Q: What does r²SCAN+rVV10 give for SrSbS2I (No. 11)?
A: The E above hull is 31 meV atom⁻¹, the cohesive energy E_c is 3.70 eV per atom, the D_calc is 4.00 g/cc and the energy of formation including the spin-orbit interaction is -1.219 eV per atom.

Q: What does r²SCAN give for MgMnNi2C (P4/mmm)?
A: The Mn quadrupolar coupling constant C_Q (absolute value) is 120 MHz, the max. NQR freq. (Mn) is 36.0 MHz, the principal EFG component V_zz at the Ni site is -1.96 ×10²¹ V/m², the nickel electric field gradient (EFG) asymmetry parameter is 0.66, the Ni quadrupolar coupling constant C_Q (absolute value) is 7.68 MHz and the max. NQR freq. (Ni) is 4.11 MHz.

Q: What does r²SCAN give for AlZrMgSc (No. 216)?
A: The Sc 3d orbital occupancy per atom is 2.0, the occupied Sc 3d band center relative to the Fermi level is -1.38 eV, the Zr 4d orbital occupancy per atom is 3.4, the occupied Zr 4d band center relative to the Fermi level is -1.58 eV, the Al 3p orbital occupancy per atom is 2.8 and the occupied Al 3p band center relative to the Fermi level is -2.27 eV.

Task: estimate the HISS result for Bi2Fe (No. 140).
Answer: density of states N(E) averaged over approximately E_F ± 0.2 eV 0.406 states/eV per atom, spin polarisation near the Fermi level 13.91 % and highest spin moment of any atom 3.484 Bohr magnetons

Q: What does DD-RSH-CAM give for the Li_Cd defect in CdMg4S5 (No. 119)?
A: The (+1/−1) defect level above the top of the valence band is 1.44 eV and the (+1/−1) defect level below the bottom of the conduction band is 3.29 eV.

Q: What does r²SCAN with independent particles and HSE06's gap, at 589 nm give for InScN2 (No. 33)?
A: The birefringence Δn at 589 nm for a photon energy below the direct gap is 0.049 and the sub-direct-gap refractive index n(589 nm) is 2.49.

Task: estimate the r²SCAN result for La2BaH7 (No. 139).
Answer: elastic shear modulus 33 GPa and Young's modulus of elasticity 82 GPa

Task: estimate the r²SCAN result for Ga3FeLa (No. 221).
Answer: unscreened plasma frequency 1.81 eV, rms electron group velocity at E_F 2.68 ×10⁵ m/s and figure of merit ρ_0λ 47.0 ×10⁻¹⁶ Ω m²